Task: estimate the PBEsol result for HfVPd10 (space group C2/m).
Answer: theoretical band gap 0.00 eV

Q: What does HSE06+D3(BJ) give for Pt5Se6Te4 (space group P-3m1)?
A: The theoretical band gap is 0.00 eV.